DFT results

compound; symmetry; functional; remark; result
C16 Al₂Cu; -; DFT (LDA); -; conventional cell volume (12 atoms) 168.9 Å³
hexagonal Mg₂Ni; -; DFT (r2SCAN); -; "conventional cell volume 301.1 Å³; number of formula units Z 6"
Nb₂Mn₃Ge; R3̄m; DFT (r2SCAN); -; "conventional cell volume (hexagonal axes, Z = 3) 265.1 Å³; volume per atom 14.73 Å³"
Ga7P6As; R3m; PET-MAD-S 1.6 (machine-learned potential); -; "conventional cell volume (hexagonal axes) 863.8 Å³; number of atoms in the cell 42"
CaZrTe3; Pnma; PET-MAD-S 1.6 (machine-learned potential); -; "conventional cell volume (20 atoms) 625.0 Å³; volume per atom 31.25 Å³"
Cs₂LiPuF₆; Fm3̄m; DFT (r2SCAN); -; conventional cell volume (40 atoms) 709.6 Å³
ZrZn₂; P6₃/mmc; DFT (r2SCAN); -; "conventional cell volume 102.4 Å³; number of atoms in the cell 6"
Al8As5Sb3; Cm; DFT (PBE); -; "conventional cell volume 829.2 Å³; number of atoms in the cell 32"
Sc₂WCoOs₄B₂; P4/mmm; DFT (r2SCAN); -; conventional cell volume (10 atoms) 139.0 Å³
NbTi₃O₈; Pmm2; MACE-MPA-0 (machine-learned potential); -; "conventional cell volume 217.1 Å³; number of atoms in the cell 12"
BiSbTe₃; P2/m; rev-vdW-DF2; -; "conventional cell volume 338.6 Å³; number of atoms in the cell 10"
ZnTiSn; P6₃/mmc; DFT (PBE); -; "conventional cell volume 109.1 Å³; number of atoms in the cell 6; volume per atom 18.18 Å³"
Mg8V5O16; P1; r2SCAN+U; -; "conventional cell volume 294.1 Å³; number of formula units Z 1"
V₈Pt; I4/mmm; DFT (PBEsol); -; "conventional cell volume 235.8 Å³; number of atoms in the cell 18"
Ir₂NiO₆; P4₂/mnm; DFT (r2SCAN); -; "conventional cell volume (Z = 2) 184.3 Å³; volume per atom 10.24 Å³"
Ti₃TaSi₄; Pmmm; DFT (PBEsol); -; "conventional cell volume 116.5 Å³; number of formula units Z 1; volume per atom 14.56 Å³"
Sc₂Se₂Te; I4̄m2; RPBE; -; conventional cell volume (10 atoms) 303.0 Å³
C₅H₆O₂N₂; Ibam; r2SCAN+rVV10; -; conventional cell volume (120 atoms) 1027 Å³
Li₂ZnGe; P6₃/mmc; DFT (PBE); -; conventional cell volume (8 atoms) 132.3 Å³
CdMg₄O₅; Cm; PET-OMat-S (machine-learned potential); -; conventional cell volume (20 atoms) 261.8 Å³
KNaInAl; I4̄m2; PET-MAD-S 1.6 (machine-learned potential); -; "conventional cell volume 208.7 Å³; number of atoms in the cell 8"
HfTi₃C₂N₂; I4/mmm; HISS; -; "conventional cell volume 163.2 Å³; number of formula units Z 2"
Cd2Co3Ni3C2; P-4m2; PET-OMat-S (machine-learned potential); -; "conventional cell volume 113.6 Å³; number of formula units Z 1; volume per atom 11.36 Å³"
LaCF; C2/m; DFT (r2SCAN); -; "conventional cell volume 199.0 Å³; number of atoms in the cell 12; volume per atom 16.58 Å³"
Ag3Sb; Pm-3m; rSCAN; -; "conventional cell volume 76.86 Å³; number of formula units Z 1; volume per atom 19.21 Å³"
GaAs₅; Cc; optB88-vdW; -; conventional cell volume (Z = 4) 621.7 Å³
Ga3AlP4; R3m; DFT (LDA); -; "conventional cell volume (hexagonal axes) 474.9 Å³; number of formula units Z 3"
W₂NiAl₃; R3̄m; DFT (PBEsol); -; "conventional cell volume (hexagonal axes) 243.5 Å³; number of formula units Z 3"
EuAlO₂F; P4/mmm; DFT (r2SCAN); -; "conventional cell volume (Z = 1) 54.70 Å³; volume per atom 10.94 Å³"
Rb₂TlCl₅; I4mm; hybrid DFT (HSE06); -; "conventional cell volume (Z = 2) 572.0 Å³; volume per atom 35.75 Å³"
TlKCdO₂; I4mm; SevenNet-l3i5+D3(BJ) (machine-learned potential); doubtful: it relaxed to a cell whose proportions differ from the given one's by over 8%; "conventional cell volume (Z = 2) 220.1 Å³; volume per atom 22.01 Å³"
TiGeP₂O; Cc; WC; doubtful: this method may have relaxed the cell to another structure than the given one; "conventional cell volume 377.1 Å³; number of formula units Z 4; volume per atom 18.86 Å³"